Simulation summary

Q: What does r2SCAN+U give for GdCu3Fe4O12 (space group Im-3)?
A: The net magnetic moment is 0.00 μB per atom.

Task: estimate the r²SCAN result for ScTa/a-Al2O3 (remark: a learned potential made the glass).
Answer: work function of the parted electrode 3.027 eV and unrelaxed work of separation 3.933 J/m²

Q: What does r²SCAN give for Ti2MnCu (space group Fm-3m)?
A: The volume is 13.6 Å³ per atom.

Task: estimate the HSE result for C15H15FN2OS (space group No. 9).
Answer: calculated least direct gap 3.34 eV and calculated band gap with spin-orbit coupling 3.30 eV

Q: What does r²SCAN give for the (001) surface of La4Zn2O (space group No. 139)?
A: The surface energy is 0.76 J/m².

Task: estimate the DFT-LDA result for the (11-20) surface of Ca2MgO3 (space group No. 164) (8.1 Å film).
Answer: surface ionization energy 3.72 eV

Q: What does r2SCAN+U give for Cs4LaNp3O12 (space group No. 139)?
A: The density is 7.51 g/cm³.

Q: What does r²SCAN give for Hf4ZrGa (space group C2/m)?
A: The electrons per atom (filled shells, Ga 4p) is 2.5 and the band centre from the Fermi level (filled shells, Ga 4p) is -2.52 eV.